* a-Ta0.65Zn0.35O1.98: r2SCAN (remark: a learned potential made the glass) DC dielectric constant 16.318
* amorphous Si65Al30Y5 oxynitride with 55% N: r2SCAN (remark: a learned potential made the glass) DC dielectric constant 8.339
* amorphous silicon-carbon-nitrogen (63 at.% Si, 29 at.% C and 8 at.% N, 2.668 g/cm3): r2SCAN (remark: a learned potential made the glass) DC dielectric constant 15.0
* a-Te0.64Ge0.22Si0.09Sb0.05: r2SCAN (remark: a learned potential made the glass) DC dielectric constant 28.176
* amorphous Si80Al20 oxynitride with 73% N: r2SCAN (remark: a learned potential made the glass) DC dielectric constant 7.835
* a-Se0.57Ge0.43: r2SCAN (remark: a learned potential made the glass) DC dielectric constant 16.135
* a-Si0.49Te0.3Ga0.21: r2SCAN (remark: a learned potential made the glass) DC dielectric constant 18.102
* a-Se0.7Ge0.19Ga0.11: r2SCAN (remark: a learned potential made the glass) DC dielectric constant 9.498